NaAgPb2Br6 (R3, no. 146)
functional: r2SCAN+rVV10
conventional cell volume (hexagonal axes, 30 atoms): 954.0 Å³

BaTiGe3O9 (P-6c2, no. 188)
functional: r2SCAN meta-GGA
unit cell volume: 411.3 Å³
number of formula units Z: 2

CsBaP (P6_3/mmc, no. 194)
functional: r2SCAN+rVV10
unit cell volume: 202.9 Å³
number of formula units Z: 2
volume per atom: 33.82 Å³

cubic SrSi2
functional: r2SCAN meta-GGA
unit cell volume (Z = 4): 279.6 Å³